Computed values

We ran r2SCAN with hybrid band edges on amorphous Ta0.5Y0.5O1.45N0.36 on 4H-SiC (remark: a learned potential made the glass) and found that its hole barrier is 1.499 eV. We ran r2SCAN+rVV10 with HSE06 band edges on R-3m GeSb2Te4(0001) on P63/mmc Zr2N2S(0001) and found that its valence offset (film less substrate) is 1.11 eV. When Ba₂GeTe₂S₂ [P2₁/m] is calculated with r2SCAN+rVV10, the electron mass (at 2° from c) is 0.23 m_e, the electron mass (along b) is 1.2 m_e and the electron mass (at 2° from the normal to the bc plane) is 1.6 m_e. When C₅H₄N₂O₅Pb [P2₁/c] is calculated with r2SCAN+rVV10, the mean Bader charge (Pb) is 1.51 e, the mean Bader charge (C) is 1.10 e, the mean Bader charge (O) is -1.27 e, the mean Bader charge (N) is -1.33 e and the mean Bader charge (H) is 0.50 e. When RaCeBr₄ [C2/c] is calculated with r2SCAN+U, the net magnetic moment is 0.00 μB per atom. When tetradymite (Bi₂Te₂S) (+1.2% shear deformation between [11-20] and [0001]) is calculated with rVV10, the lowest optical phonon at the zone centre (negative if imaginary) is 34.75 cm⁻¹. When Ca2(BO3)Cl [P21/c] is calculated with r2SCAN meta-GGA, the elastic constant (C46) is -9.0 GPa. We ran HSE06 hybrid DFT on InBiNb₂O₈ [I-4] and found that its mean electron effective mass is 1.10 electron masses. We ran r2SCAN meta-GGA on ZnAlON [Pmc2₁] and found that its gap slope with pressure is 21.2 meV/GPa, its calculated gap slope with log volume is -3.43 eV, its calculated least direct gap slope with log volume is -3.43 eV and its hydrostatic bulk modulus is 162 GPa. When LaCCl [C2/m] is calculated with r2SCAN meta-GGA, the net magnetic moment is 0.00 μB per atom. When Zr2IrPt [Amm2] is calculated with r2SCAN meta-GGA, the bulk modulus is 181 GPa. We ran r2SCAN meta-GGA on La₈Co₃Au₂ [C2/m] and found that its nearest neighbours (La–Co) is 2.67 Å and its nearest neighbours (La–Au) is 3.12 Å.